First-principles data

SnSi3Ge4 (space group Fmm2) by SevenNet-l3i5 (machine-learned potential) → unit cell volume (32 atoms) 755.5 Å³
Cd3Hg2SeTe4 (space group R3m) by HSE06 → conventional cell volume (hexagonal axes) 1022 Å³, number of formula units Z 3, volume per atom 34.07 Å³
Cu2Al3 (space group P-3m1) by PET-OMat-S (machine-learned potential) → volume of the unit cell (Z = 1) 74.38 Å³, volume per atom 14.88 Å³
NaBeBO3 (space group C2/m) by r2SCAN+rVV10 → unit-cell volume (24 atoms) 243.1 Å³
wurtzite GaP (space group P63mc) by PBEsol → cell volume 80.32 Å³, number of formula units Z 2, volume per atom 20.08 Å³
Li2TlCl3 (space group P-4m2) by PBEsol → volume of the conventional unit cell 134.6 Å³, number of atoms in the cell 6
ordered GaP0.5As0.5 (space group Pmc21) by PBEsol → volume of the unit cell (8 atoms) 170.5 Å³, volume per atom 21.31 Å³
Ti2MoNi (space group Cmmm) by r2SCAN+rVV10 → unit cell volume 115.7 Å³, number of atoms in the cell 8
SiSe (space group Pnma) by HSE06+D3 → cell volume (Z = 4) 171.3 Å³
Ba2ZrTiO6 (space group Pmm2) by r2SCAN → cell volume 139.9 Å³, number of formula units Z 1
Mg2Si2PSbAs2 (space group C2) by r2SCAN → unit-cell volume (16 atoms) 387.6 Å³, volume per atom 24.23 Å³
Cu3As2 (space group C2/m) by r2SCAN+rVV10 → unit cell volume (40 atoms) 642.4 Å³
Zr2TiCo3Cu6 (space group Fmmm) by r2SCAN+rVV10 → unit-cell volume (Z = 4) 614.9 Å³
HfTe2I2 (space group P-1) by PET-MAD-S 1.6+D3(BJ) (machine-learned potential) → conventional cell volume 348.0 Å³, number of atoms in the cell 10
Li2CuW2O8 (space group P-1) by r2SCAN+U → unit cell volume (Z = 1) 139.1 Å³, volume per atom 10.70 Å³
K2SnSe3 (space group P-1) by r2SCAN+rVV10 → unit-cell volume (12 atoms) 391.3 Å³